DFT results

r2SCAN+rVV10 predicts that monoclinic C₁₀H₁₁Cl₅N₂Re in P2₁/m, monoclinic has an electron mass (at 20° from the normal to the bc plane) of 37 m_e.
r2SCAN+rVV10 gives C12H32Au2Cl8N2O6 in P-1 an electron mass (along b) of 0.83 m_e and an electron mass (at 4° from the normal to the ab plane) of 32 m_e.
r2SCAN+rVV10 gives tetragonal HfP₂S₈ in P4̄n2, tetragonal an electron mass (in the ab plane) of 8.2 m_e and an electron mass (along c) of 0.96 m_e.